DFT results

| Crystal | Space group | Case | Functional | Remark | Result |
|---|---|---|---|---|---|
| Fd-3m LaRu2(100) on Pm-3m ScAl3(100) | - | - | r²SCAN+rVV10 | - | interface separation energy 3.72 J m-2; minimum atom–atom distance between film and substrate 2.41 Å; contact potential V<sub>c</sub> -0.70 eV |
| orthorhombic TaAl<sub>2</sub> | Pnma | - | r²SCAN | - | real part of the dielectric function at 633 nm 5.2; ε″(633 nm) 25 |
| orthorhombic BaSrMgBi<sub>2</sub> | Cmc2<sub>1</sub> | - | r²SCAN+rVV10 | - | constant-volume specific heat (Cv, 298 K) 0.182 J/(g K) |
| triclinic C<sub>6</sub>H<sub>10</sub>INO<sub>2</sub> | P-1 | - | r²SCAN+rVV10 | - | energy offset between the first and second valence bands 0.02 eV |
| Cs2AsTe3 | P21/c | neutral Cs vacancy (7-fold site), 24-atom cell | HSE | - | calculated widest band gap in the vicinity of the Fermi level 1.234 eV; calculated occupied-unoccupied gap 0.000 eV |
| Mg4In4Sn | I4/mmm | (001) surface, 8.8 Å film | r²SCAN+SOC | - | density of states N(E) averaged over approximately E<sub>F</sub> ± 0.2 eV 0.417 states/eV per atom |
| monoclinic Mg<sub>2</sub>TaN<sub>3</sub> (1 0 -1) | C2/m | Mg<sub>2</sub>TaN<sub>3</sub>-terminated, with Mg<sub>2</sub>TaN<sub>3</sub> beneath | r²SCAN | - | outward shift δz of outer Mg atoms with respect to mid-slab 0.02 Å; outward shift δz of outer Ta atoms with respect to mid-slab -0.14 Å |
| monoclinic AgMoO<sub>3</sub>F | P2<sub>1</sub>/m | electron transport | r²SCAN with spin–orbit coupling | - | maximum power factor per unit relaxation time (PF/τ) at 300 K 20 ×10¹⁰ W/(m K² s); maximum power factor per unit relaxation time (PF/τ) at 600 K 34 ×10¹⁰ W/(m K² s); maximum power factor per unit relaxation time (PF/τ) at 900 K 34 ×10¹⁰ W/(m K² s) |
| Ba4RuIr2O10 | Cmc21 | - | r²SCAN | - | electron effective mass along the a axis 2.8 mₑ; effective electron mass in the c direction 25 mₑ; electron mass parallel to the b-axis 32 mₑ |
| rhombohedral HgGeF<sub>6</sub> | R-3 | - | r²SCAN shifted to the HSE06 gap | - | refractive index in the long-wavelength limit 1.55; electronic contribution to the dielectric constant 2.39; 589 nm refractive index 1.56; long-wavelength refractive-index anisotropy 0.001; refractive-index anisotropy at 589 nm 0.001; Abbe number V<sub>d</sub> 56 |
| Cs3ScB2O6 | P21/c | temperature: 300 | Boltzmann equation in PET-MAD, on a structure that the potential relaxed and DFT didn't | - | average phonon thermal conductivity at 300 K from Boltzmann transport with an ML potential 0.66 W/(m K); largest principal value of the lattice thermal conductivity tensor at 300 K (machine learning interatomic potential, phonon BTE) 0.76 W/(m K); κ<sub>L</sub> along the lowest-κ direction at 300 K (MLIP, BTE) 0.49 W/(m K); max/min LTC anisotropy at 300 K (MLIP-BTE) 1.53; mean lattice contribution to the thermal conductivity at 300 K with all elements monoisotopic (Boltzmann equation, machine-learnt potential) 0.66 W/(m K); mean frequency-normalised phonon linewidth at 300 K from MLIP-based Boltzmann transport 4.84 % |
| CaCo2(PO4)2 | C2/c | - | r²SCAN+U | - | ratio of bulk to shear moduli (K/G) 2.95; longitudinal speed of sound 5.98 km/s; shear-wave speed c<sub>s</sub> 2.89 km/s; average speed of sound 3.24 km/s; Debye temperature 420 K; amorphous limit of the lattice thermal conductivity 1.2 W/(m K) |
| Sr3Ge2B6O16 | P-1 | - | r²SCAN | - | Sr root mean square displacement (1D RMSD) at 0 K 0.041 Å; Ge root mean square displacement (1D RMSD) at 0 K 0.035 Å; B root mean square displacement (1D RMSD) at 0 K 0.051 Å; O root mean square displacement (1D RMSD) at 0 K 0.056 Å |
| ZnO | F-43m | N on O's site | r²SCAN with HSE06 band edges | further charges may be stable | zero-phonon line energy E<sub>ZPL</sub> for capture of a hole by the defect with charge -1 1.69 eV; reorganisation energy λ for hole capture by a centre of charge -1 0.38 eV; average phonon energy ⟨ħω⟩ for hole trapping at a defect of charge -1 44 meV; lower bound to the Huang-Rhys S factor for hole capture at a centre in charge state -1 8.7; classical activation energy for non-radiative capture of a hole by the defect with charge -1 1.10 eV; luminescence band maximum for radiative capture of a hole by the defect with charge -1 1.30 eV |
| rhombohedral CuInTeS | R3m | electron transport | HSE06 with spin–orbit coupling | - | Seebeck coefficient S at T = 600 K and doping concentration 1e+18 cm⁻³ -30 μV/K; Seebeck coefficient S at T = 600 K and doping concentration 1e+19 cm⁻³ -31 μV/K; Seebeck coefficient S at T = 600 K and doping concentration 1e+20 cm⁻³ -32 μV/K; Seebeck coefficient S at T = 600 K and doping concentration 1e+21 cm⁻³ -35 μV/K |
| monoclinic C<sub>8</sub>H<sub>8</sub>O<sub>2</sub> | P2<sub>1</sub>/c | point defect V<sub>H</sub>, Wyckoff position 4e at (0.39, 0.67, 0.68), chemical potentials fixed by the host's decomposition products | r²SCAN+rVV10 with HSE06 band edges | - | defect formation energy at mid-gap 1.78 eV |